Formula, Symmetry, System, Method, Remark, Result
Na2Sb4O7, C2/c, Tb replacing Na (Tb_Na), r2SCAN with HSE06 band edges, -, non-4f unpaired-electron count for net charge +2 0.00; non-4f unpaired-electron count for net charge +1 1; non-4f unpaired-electron count for net charge 0 0.00
Co6Zr3Si2, Im-3m, -, r2SCAN with spin–orbit coupling, -, local orbital moment on Zr for spin quantisation along the a axis -0.009 μ_B; local orbital moment on Co for spin quantisation along the a axis 0.049 μ_B
Ga4Ni4Ca3, I-43m, "(110) face, outermost layer half a plane of Ca, subsurface Ga", r²SCAN, -, perpendicular relaxation of the outermost calcium atoms away from the slab's central plane -0.11 angstrom
CuZrHf4, P4/mmm, -, r²SCAN, "metallic, and in good metals electrons carry most of the heat", carrier thermal conductivity at 300 K according to the Wiedemann–Franz law 11 W/m-K; ratio of bulk to shear moduli (K/G) 2.24; longitudinal sound velocity 3.86 km/s; transverse elastic wave velocity vt 2.04 km/s; mean sound speed 2.28 km/s; Debye temperature 248 K; minimum lattice thermal conductivity κ_min 0.59 W/m-K
Ag2Ta2P6O21, P63/m, -, r2SCAN shifted to the HSE06 gap, -, long-wavelength refractive index 1.69; electronic contribution to the dielectric constant 2.87; RI at 589 nm 1.73; long-wavelength birefringence 0.035; birefringence at 589 nm 0.042; Abbe no. 26
AgNa2AsTe4, I-4, -, r2SCAN+D3(BJ), doubtful, average high-frequency dielectric constant 12.11; zero-frequency electronic refractive index (directional average) 3.481
MnGeSe3, P21/m, -, r2SCAN+rVV10, -, formation energy -0.49 eV atom⁻¹
8H-SiC, P63mc, -, "r2SCAN, for one domain at 0 K", -, magnitude of d33 along [001] 0.0 pC/N
C5H4CuN2O4, P21/c, -, r2SCAN+rVV10, -, first-neighbor distance r(N–H) 1.03 angstrom; first-neighbor distance r(C–H) 1.08 angstrom; first-neighbor distance r(C–O) 1.24 angstrom; first-neighbor distance r(C–N) 1.33 angstrom; first-neighbor distance r(Cu–N) 1.94 angstrom
Al5Ni2Sr, Immm, -, r²SCAN, -, average Sr Bader charge 1.33 e; average Ni Bader charge -3.54 e; average Al Bader charge 1.15 e
VNa2KBr6, R3, -, r2SCAN+U+rVV10, -, 300 K effective density of valence-band states NV 5.8e+20 cm^-3; separation of the two highest valence bands in the VBM spin channel 0.06 eV; magnitude of the VBM offset between spin channels 0.41 eV
NpAsS, P4/nmm, (001) in-plane biaxial strain of +1%, r2SCAN+SOC, -, magnetization M 1.19 μB/atom
Ca4SnAs4, Cc, -, r²SCAN, -, formation energy -1.09 eV atom⁻¹
"I-42d CuInTe2(001) on F-43m GaSb(100), fit 2", -, -, r2SCAN+rVV10 with HSE06 band edges, not checked against measurements, valence band step from the substrate to the film -0.12 eV; conduction band step from the substrate to the film 0.09 eV
ScK3Si2O7, P63/mmc, -, r²SCAN, -, second-order elastic constant C11 189 GPa; second-order elastic constant C12 59.1 GPa; second-order elastic constant C13 49.9 GPa; second-order elastic constant C33 224 GPa; second-order elastic constant C44 45.9 GPa
RhSeF, P3m1, -, r2SCAN with spin–orbit coupling, "The undoped crystal's own electrons and holes change the coefficient by 10 μV/K or more up to 10¹⁸ per cm³ at 900 K, and the second set's often at heavier doping and lower temperature too. Those values hang on the gap, and on giving electrons and holes the same relaxation time. r2SCAN usually makes a gap too narrow. HSE06 gives these bands a gap of 1.67 eV", undoped thermopower S at 600 K with relaxation time inversely proportional to the DOS 304 μV/K; undoped thermopower S at 900 K with relaxation time inversely proportional to the DOS 218 μV/K
NiSc3Si3, C2/m, "(20-1) face, outermost layer Sc, subsurface ScSi", r²SCAN, -, work function Φ 3.02 eV
Ta2O5 (100)/MoN (11-20) interface, -, -, r2SCAN+rVV10, an idealized interface; this method failed its lab check, inverse interface capacitance with both electronic and lattice screening -0.6 m²/F; static EOT adder with relaxed ions -0.2 angstrom
NaInAsO4F, C2/c, -, r²SCAN, -, average atomic basin volume of sodium from Bader analysis 8.9 Å^3; average atomic basin volume of indium from Bader analysis 11.2 Å^3; average atomic basin volume of arsenic from Bader analysis 7.7 Å^3; average atomic basin volume of oxygen from Bader analysis 16.5 Å^3; average atomic basin volume of fluorine from Bader analysis 13.6 Å^3
GaAu12Mg3, P4/mmm, -, r²SCAN, -, reflectance at 450 nm 54 %; reflectance at 550 nm 61 %; reflectance at 633 nm 70 %; reflectance at 650 nm 71 %
Bi2Eu, I41/amd, -, r2SCAN+rVV10, "metallic, and in good metals electrons carry most of the heat", ratio of bulk to shear moduli (K/G) 1.84; longitudinal sound velocity 2.75 km/s; transverse elastic wave velocity vt 1.54 km/s; mean sound speed 1.72 km/s; Debye temperature 162 K; minimum lattice thermal conductivity κ_min 0.33 W/m-K
MoYN3, Ama2, at a temperature of 600 K, r²SCAN, -, median mean free path Λ of thermal energy carriers 14 nm; v_median of heat-carrying phonons 3.5 km/s; τ_median of heat-conducting phonons 3.9 ps
BaAg2SeS, I4cm, -, r2SCAN+rVV10, -, in-plane (ab) hole effective mass 1.5 m_e; hole effective mass along c 2.5 m_e
CoSc2Si2, C2/m, "(010) face, 3.9 Å slab", GGA-PBEsol, -, work function Φ 3.92 eV